DFT results

formula, space group, theory, r2SCAN band gap with spin-orbit coupling [eV]
C4H6O4Zn, P21/c, r²SCAN with spin–orbit coupling, 5.50